DFT results

crystal	space group	method	result
SnPbSSe	P21/m	PET-OMAD-S (machine-learned potential)	volume of the unit cell 207.9 Å³; number of formula units Z 2
lithium alanate	Cmmm	r2SCANh	unit cell volume 102.5 Å³; number of atoms in the cell 12
Al4Sb3P	P-43m	PET-OMat-S+D3(BJ) (machine-learned potential)	unit cell volume 213.1 Å³; number of formula units Z 1
ZnHf3O	Cmcm	MACE-MPA-0 (machine-learned potential)	volume of the conventional unit cell 325.9 Å³; number of formula units Z 4
vanadium(IV) sulfide	P-3m1	rev-vdW-DF2	unit cell volume (Z = 1) 50.22 Å³
ordered MnGa0.5Al0.5	Pmmm	PBE	cell volume V (4 atoms) 53.23 Å³; volume per atom 13.31 Å³
NaZn2Ga2	I4/mmm	r2SCAN	unit cell volume (10 atoms) 187.9 Å³
Rh2Re	Cmcm	HSE06	unit-cell volume 163.7 Å³; number of formula units Z 4
W3TaO8	P3m1	r2SCAN	unit-cell volume 134.4 Å³; number of formula units Z 1
NbZr3N4	Pm-3m	PET-MAD-S 1.6 (machine-learned potential)	unit cell volume (Z = 1) 94.78 Å³
C10H12N2OS2	P-1	r2SCAN+rVV10	unit cell volume 542.2 Å³; number of atoms in the cell 54; volume per atom 10.04 Å³
PNbS4	Cm	r2SCAN+D3(BJ)	conventional cell volume (Z = 2) 221.9 Å³; volume per atom 18.49 Å³
ordered Cd0.25Zn0.75Te	Amm2	PBEsol	unit cell volume 471.9 Å³; number of atoms in the cell 16; volume per atom 29.50 Å³
SnNi4Y	Cmmm	PBEsol	volume of the unit cell (12 atoms) 177.0 Å³; volume per atom 14.75 Å³
C49 titanium disilicide	-	PBE	cell volume V 172.7 Å³; number of atoms in the cell 12; volume per atom 14.39 Å³
Cr3O5	C2/c	r2SCAN+U	unit cell volume 316.2 Å³; number of formula units Z 4